DFT results

melt-quenched amorphous Si₂₂.₇Al₁₇.₁O₃₈.₅N₂₁.₇
functional: a learned potential
density ρ: 2.799 g/cm^3
atomic number density ρ0: 83.486 atoms/nm³
mean cation coordination number: 4.122

Al₂BaTe₂Se₂ (Cccm)
functional: DFT-r2SCAN
density ρ: 4.34 g/cm^3
energy above the convex hull of competing phases: 24 meV per atom
cohesive energy per atom: 3.97 eV/atom

V2O5 (P-62m)
functional: r²SCAN+rVV10
density ρ: 2.89 g/cm^3
energy above the convex hull of competing phases: 216 meV per atom
cohesive energy per atom: 5.74 eV/atom
experiment: V2O5 (orthorhombic, Pmmn): density = 3.36 g/cm³, cohesive energy = 3802 kJ/mol (atomization energy at 0 K)

BeIr₃RuSi₂ (Pnma)
functional: DFT-r2SCAN
density ρ: 14.11 g/cm^3
energy above the convex hull of competing phases: 29 meV per atom
cohesive energy per atom: 6.47 eV/atom
electronic DOS g(EF): 0.20 per eV per atom

Nb₁₂CsC₈Se₈ (P-3m1)
functional: DFT-r2SCAN
density ρ: 6.02 g/cm^3
energy above the convex hull of competing phases: 42 meV per atom
cohesive energy per atom: 6.32 eV/atom
electronic DOS g(EF): 0.36 per eV per atom

melt-quenched amorphous Sn₁₉.₄In₆.₅W₆.₅O₆₇.₇
functional: r²SCAN+rVV10
remark: a learned potential made the glass
density ρ: 6.76 g/cm^3

ZnYCsTe₃ (Cmcm)
functional: r²SCAN+rVV10
density ρ: 5.21 g/cm^3
energy above the convex hull of competing phases: -20 meV per atom
cohesive energy per atom: 3.70 eV/atom
experiment: density = 5.229 g/cm³ (orthorhombic, 153 K, calculated from X-ray cell)

Pt₂TeSe₄ (Pm)
functional: r²SCAN+rVV10
density ρ: 8.82 g/cm^3
energy above the convex hull of competing phases: 20 meV per atom
cohesive energy per atom: 4.01 eV/atom
electronic DOS g(EF): 0.17 per eV per atom